DFT results

* Cu2ZnSiSeS3 (Cm): r2SCAN largest shear thickness coupling k2 0.3 %, largest clamped film e31f 0.10 C/m², largest harvesting figure 0.1 GPa
* Ni3Ga (P63/mmc): r2SCAN mean Bader charge (Ni) -0.14 e, mean Bader charge (Ga) 0.42 e
* Co3Ni (P-6m2): EAM (force field) volume 11.1 Å³ per atom
* a-Ga0.8B0.2O0.91N0.39 on a GaN substrate: r²SCAN with hybrid band edges (remark: a learned potential made the glass; this method failed a lab check: barrier for electrons) electron barrier 0.966 eV
* C12H10Cl2N6S2Zn (C2/c): r²SCAN+rVV10 shifted to the HSE06 gap refractive index at long wavelengths 1.94, electronic permittivity 3.75, refractive index at 589 nm 2.04, birefringence at long wavelengths 0.328, birefringence at 589 nm 0.391, Abbe number 11
* amorphous Si2N2O, W on Si's site: HSE06 (remark: this method missed its lab check in oxides; a learned potential made the glass) standard deviation over sites of the vertical level above valence band (charge +2 to +1) 0.39 eV, standard deviation over sites of the vertical level above valence band (charge +1 to 0) 0.36 eV, standard deviation over sites of the vertical level above valence band (charge 0 to +1) 0.27 eV, standard deviation over sites of the vertical level above valence band (charge 0 to -1) 0.38 eV, standard deviation over sites of the vertical level above valence band (charge -1 to 0) 0.60 eV
* BiMg2ScO6 (R3), at 300 K: r2SCAN lattice thermal conductivity (a) 9.3 W/(m K), lattice thermal conductivity (b) 9.3 W/(m K), lattice thermal conductivity (c) 9.6 W/(m K)
* C21H13N3O2 (P-1): r²SCAN+rVV10 mean Bader charge (C) 0.21 e, mean Bader charge (H) 0.07 e, mean Bader charge (O) -1.19 e, mean Bader charge (N) -1.00 e
* Ba2ScSbO6 (Fm-3m): r2SCAN electrons per atom (filled shells, Sb 5p) 1.1, band centre from the valence band top (filled shells, Sb 5p) -4.24 eV, electrons per atom (filled shells, O 2p) 5.2, band centre from the valence band top (filled shells, O 2p) -1.79 eV
* C4H12AuN (P4/nmm): r²SCAN+rVV10 energy above hull 198 meV/atom, cohesive energy 3.79 eV/atom, density 3.00 g/cm³, formation energy with spin-orbit coupling -0.037 eV/atom
* Y3O3Se (R-3): r2SCAN electrons outside the atoms per formula unit 0.27
* Na4TlIn3O8 (R-3m), temp. 600 K: r2SCAN lattice thermal conductivity within one 100 nm grain (a) 2.9 W/(m K), lattice thermal conductivity within one 100 nm grain (b) 2.9 W/(m K), lattice thermal conductivity within one 100 nm grain (c) 1.4 W/(m K)
* SrCd2As2 (P-3m1), (10-11) surface, Cd termination above As, from the bulk band edges: HSE06 surface ionization energy 4.01 eV
* Y3In3HfSe8 (R-3m): r²SCAN+rVV10 shifted to the HSE06 gap refractive index at 589 nm (across c) 3.22, refractive index at 589 nm (along c) 3.82
* TlN2F (Cm): r²SCAN+rVV10 shifted to the HSE06 gap refractive index at 589 nm (at 12° from c) 1.68, refractive index at 589 nm (along b) 1.78, refractive index at 589 nm (at 21° from a) 1.85
* Remeika phase Gd3Co4Sn13: r2SCAN sizes of spin moments (with spin-orbit coupling, Gd) 7.11 μB